Computed values

When Mn5Sb4 [P-6m2] is calculated with r2SCAN meta-GGA, the plasma energy is 3.63 eV, the rms electron group velocity at E_F is 4.13 ×10⁵ m/s, the bulk resistivity × electron mean free path is 19.6 ×10⁻¹⁶ Ω m², the minimum plasma frequency is 3.17 eV, the maximum plasma frequency is 3.83 eV and the ρλ product along the best axis is 17.2 ×10⁻¹⁶ Ω m².

We ran r²SCAN+rVV10 on Sn4SbAsSe2 [P2/m] and found that its plasma energy is 5.69 eV, its rms electron group velocity at E_F is 7.43 ×10⁵ m/s, its bulk resistivity × electron mean free path is 12.3 ×10⁻¹⁶ Ω m², its minimum plasma frequency is 5.53 eV, its maximum plasma frequency is 5.78 eV and its ρλ product along the best axis is 12.0 ×10⁻¹⁶ Ω m².

We ran r2SCAN meta-GGA on TmCoGe [Pnma] and found that its plasma energy is 1.45 eV, its rms electron group velocity at E_F is 1.89 ×10⁵ m/s, its bulk resistivity × electron mean free path is 50.9 ×10⁻¹⁶ Ω m², its minimum plasma frequency is 1.44 eV, its maximum plasma frequency is 1.47 eV and its ρλ product along the best axis is 48.3 ×10⁻¹⁶ Ω m².

We ran r2SCAN meta-GGA on CaAuZnAl2 [Imm2] and found that its plasma energy is 6.27 eV, its rms electron group velocity at E_F is 8.81 ×10⁵ m/s, its bulk resistivity × electron mean free path is 11.3 ×10⁻¹⁶ Ω m², its minimum plasma frequency is 5.84 eV, its maximum plasma frequency is 6.54 eV and its ρλ product along the best axis is 10.5 ×10⁻¹⁶ Ω m².

When Ca6AgIn2 [P-3m1] is calculated with r2SCAN meta-GGA, the plasma energy is 1.26 eV, the rms electron group velocity at E_F is 3.21 ×10⁵ m/s, the bulk resistivity × electron mean free path is 111 ×10⁻¹⁶ Ω m², the minimum plasma frequency is 1.21 eV, the maximum plasma frequency is 1.34 eV and the ρλ product along the best axis is 101 ×10⁻¹⁶ Ω m².

We ran r2SCAN meta-GGA on Pr3Al4Si6 [P-3m1] and found that its plasma energy is 3.69 eV, its rms electron group velocity at E_F is 6.40 ×10⁵ m/s, its bulk resistivity × electron mean free path is 25.5 ×10⁻¹⁶ Ω m², its minimum plasma frequency is 1.38 eV, its maximum plasma frequency is 4.41 eV and its ρλ product along the best axis is 18.3 ×10⁻¹⁶ Ω m².

When YbRhIn5 [P4/mmm] is calculated with r2SCAN meta-GGA, the plasma energy is 4.53 eV, the rms electron group velocity at E_F is 6.93 ×10⁵ m/s, the bulk resistivity × electron mean free path is 17.3 ×10⁻¹⁶ Ω m², the minimum plasma frequency is 3.90 eV, the maximum plasma frequency is 4.81 eV and the ρλ product along the best axis is 15.5 ×10⁻¹⁶ Ω m².

We ran r2SCAN meta-GGA on ScMnSn [P-62m] and found that its plasma energy is 1.16 eV, its rms electron group velocity at E_F is 1.28 ×10⁵ m/s, its bulk resistivity × electron mean free path is 50.1 ×10⁻¹⁶ Ω m², its minimum plasma frequency is 0.66 eV, its maximum plasma frequency is 1.78 eV and its ρλ product along the best axis is 22.1 ×10⁻¹⁶ Ω m².